DFT results

Within DFT (r2SCAN), ScTa4C4 (space group I4/m) is found to have an energy above hull of 0.0 meV/atom, a cohesive energy of 8.15 eV/atom, a states at Fermi level of 0.18 per eV per atom, an unenhanced Sommerfeld coefficient of 3.87 mJ/(mol K²), a density of 12.03 g/cm³ and a formation energy with spin-orbit coupling of -0.783 eV/atom.
Within DFT (r2SCAN), BaPd4CuSb2 (space group R-3m) is found to have an energy above hull of 101 meV/atom, a cohesive energy of 3.95 eV/atom, a states at Fermi level of 0.60 per eV per atom, an unenhanced Sommerfeld coefficient of 11.20 mJ/(mol K²), a density of 8.72 g/cm³ and a formation energy with spin-orbit coupling of -0.518 eV/atom.
cubic TbH2 was studied in DFT (r2SCAN), where its energy above hull equals 0.0 meV/atom, its states at Fermi level equals 0.22 per eV per atom, its unenhanced Sommerfeld coefficient equals 1.53 mJ/(mol K²) and its density equals 7.49 g/cm³. Experiment gives TbH2 (Fm-3m) a density of 7.4 g/cm³ (fluorite).
Sc4MgRh2Zn (space group R-3m) was studied in DFT (r2SCAN), where its energy above hull equals 57 meV/atom, its cohesive energy equals 4.37 eV/atom, its states at Fermi level equals 0.63 per eV per atom, its unenhanced Sommerfeld coefficient equals 11.76 mJ/(mol K²) and its density equals 5.43 g/cm³.
Within r²SCAN+U, NaNiTc2O8 (space group C2/m) is found to have an energy above hull of 57 meV/atom, a states at Fermi level of 0.29 per eV per atom, an unenhanced Sommerfeld coefficient of 8.2 mJ/(mol K²) and a density of 3.94 g/cm³.
Within DFT (r2SCAN), Zr3Fe8In (space group R3m) is found to have an energy above hull of 17 meV/atom, a cohesive energy of 4.90 eV/atom, a states at Fermi level of 0.65 per eV per atom, an unenhanced Sommerfeld coefficient of 18.2 mJ/(mol K²) and a density of 7.82 g/cm³.
Within r²SCAN+rVV10, ordered La4Sb1.5As1.5 (space group C2) is found to have an energy above hull of 42 meV/atom, a cohesive energy of 5.10 eV/atom, a states at Fermi level of 0.96 per eV per atom, an unenhanced Sommerfeld coefficient of 15.82 mJ/(mol K²), a density of 6.71 g/cm³ and a formation energy with spin-orbit coupling of -1.432 eV/atom.
Ag2Au6Ge (space group Cmmm) was studied in DFT (r2SCAN), where its energy above hull equals 87 meV/atom, its cohesive energy equals 3.32 eV/atom, its states at Fermi level equals 0.31 per eV per atom, its unenhanced Sommerfeld coefficient equals 6.57 mJ/(mol K²), its density equals 15.16 g/cm³ and its formation energy with spin-orbit coupling equals 0.036 eV/atom.
Within DFT (r2SCAN), TbZnSn2 (space group P4/nmm) (remark: 4f levels left out) is found to have an energy above hull of 27 meV/atom, a states at Fermi level of 0.38 per eV per atom, an unenhanced Sommerfeld coefficient of 3.64 mJ/(mol K²), a density of 8.26 g/cm³ and a formation energy with spin-orbit coupling of -0.499 eV/atom.
Within DFT (r2SCAN), Sc8CP3Se3 (space group R-3m) is found to have an energy above hull of 53 meV/atom, a cohesive energy of 5.39 eV/atom, a states at Fermi level of 0.58 per eV per atom, an unenhanced Sommerfeld coefficient of 20.7 mJ/(mol K²) and a density of 3.88 g/cm³.
BaSr2InO (space group P4/mmm) was studied in r²SCAN+rVV10, where its energy above hull equals 29 meV/atom, its cohesive energy equals 3.78 eV/atom, its states at Fermi level equals 0.54 per eV per atom, its unenhanced Sommerfeld coefficient equals 6.35 mJ/(mol K²) and its density equals 5.00 g/cm³.
Within DFT (r2SCAN), YbNb(BO3)2 (space group R-3) is found to have an energy above hull of 50 meV/atom, a cohesive energy of 6.62 eV/atom, a states at Fermi level of 0.52 per eV per atom, an unenhanced Sommerfeld coefficient of 12.1 mJ/(mol K²), a density of 5.76 g/cm³ and a formation energy with spin-orbit coupling of -2.831 eV/atom.
Within DFT (r2SCAN), Hf5GaSn3 (space group P63/mcm) is found to have an energy above hull of 0.0 meV/atom, a cohesive energy of 5.47 eV/atom, a states at Fermi level of 0.53 per eV per atom, an unenhanced Sommerfeld coefficient of 11.16 mJ/(mol K²), a density of 11.78 g/cm³ and a formation energy with spin-orbit coupling of -0.533 eV/atom.
Within DFT (r2SCAN), L12 CrPt3 (space group Pm-3m) is found to have an energy above hull of 0.0 meV/atom, a cohesive energy of 5.47 eV/atom, a states at Fermi level of 1.24 per eV per atom, an unenhanced Sommerfeld coefficient of 11.72 mJ/(mol K²), a density of 17.85 g/cm³ and a formation energy with spin-orbit coupling of -0.320 eV/atom.
CeNi4Cd (space group F-43m) was studied in DFT (r2SCAN), where its energy above hull equals 0.0 meV/atom, its cohesive energy equals 4.25 eV/atom, its states at Fermi level equals 0.36 per eV per atom, its unenhanced Sommerfeld coefficient equals 5.16 mJ/(mol K²) and its density equals 9.41 g/cm³.
Within r²SCAN+rVV10, BaYbCdP2 (space group Cmc21) is found to have an energy above hull of 0.0 meV/atom, a cohesive energy of 3.73 eV/atom, a states at Fermi level of 0.20 per eV per atom, an unenhanced Sommerfeld coefficient of 2.30 mJ/(mol K²), a density of 6.29 g/cm³ and a formation energy with spin-orbit coupling of -1.151 eV/atom.
LaAg2Zn10 (space group Fmmm) was studied in DFT (r2SCAN), where its energy above hull equals 72 meV/atom, its cohesive energy equals 2.04 eV/atom, its states at Fermi level equals 0.33 per eV per atom, its unenhanced Sommerfeld coefficient equals 10.1 mJ/(mol K²) and its density equals 7.79 g/cm³.
Within DFT (r2SCAN), LaRhIrP2 (space group P4/nmm) is found to have an energy above hull of 0.0 meV/atom, a cohesive energy of 5.87 eV/atom, a states at Fermi level of 0.49 per eV per atom, an unenhanced Sommerfeld coefficient of 5.80 mJ/(mol K²), a density of 9.65 g/cm³ and a formation energy with spin-orbit coupling of -1.208 eV/atom.
Sc4Mo2Ge3C3 (space group C2/c) was studied in DFT (r2SCAN), where its energy above hull equals 0.0 meV/atom, its cohesive energy equals 5.84 eV/atom, its states at Fermi level equals 0.25 per eV per atom, its unenhanced Sommerfeld coefficient equals 7.0 mJ/(mol K²) and its density equals 5.78 g/cm³.
Mg8Ni2Rh (space group C2/m) was studied in DFT (r2SCAN), where its energy above hull equals 73 meV/atom, its cohesive energy equals 2.71 eV/atom, its states at Fermi level equals 0.39 per eV per atom, its unenhanced Sommerfeld coefficient equals 10.1 mJ/(mol K²) and its density equals 3.66 g/cm³.
Zr3Ir2Sn3 (space group P-62m) was studied in DFT (r2SCAN), where its energy above hull equals 94 meV/atom, its cohesive energy equals 5.82 eV/atom, its states at Fermi level equals 0.58 per eV per atom, its unenhanced Sommerfeld coefficient equals 11.04 mJ/(mol K²), its density equals 10.4 g/cm³ and its formation energy with spin-orbit coupling equals -0.672 eV/atom.
LaYSi (space group P4/nmm) was studied in DFT (r2SCAN), where its energy above hull equals 47 meV/atom, its cohesive energy equals 4.85 eV/atom, its states at Fermi level equals 0.53 per eV per atom, its unenhanced Sommerfeld coefficient equals 3.75 mJ/(mol K²) and its density equals 5.00 g/cm³.
Within r²SCAN+U, Ba3Ni2O6 (space group I4/mmm) is found to have an energy above hull of 64 meV/atom, a states at Fermi level of 0.44 per eV per atom, an unenhanced Sommerfeld coefficient of 11.3 mJ/(mol K²) and a density of 6.22 g/cm³.
Within DFT (r2SCAN), Ir2SnGe (space group P21/c) is found to have an energy above hull of 0.0 meV/atom, a cohesive energy of 5.67 eV/atom, a states at Fermi level of 0.37 per eV per atom, an unenhanced Sommerfeld coefficient of 3.48 mJ/(mol K²), a density of 13.89 g/cm³ and a formation energy with spin-orbit coupling of -0.290 eV/atom.